{"compound": "tetragonal Co2NaS2", "space_group": "No. 139", "method": "DFT (r2SCAN)", "net moment per formula unit [μB]": 0.00}
{"compound": "monoclinic Ag2Al15Co3Ni", "space_group": "No. 8", "method": "SOGGA11", "remark": "another spin order may be lower", "magnetic moment [μB per formula unit]": 1.22}